Calculated properties

At the r2SCAN+rVV10 level, InMgPSe (Pmn2_1) shows a net magnetic moment of 0.00 μB/atom.